## MgP2 in I4122
SCAN results
unit-cell volume (Z = 4): 257.6 Å³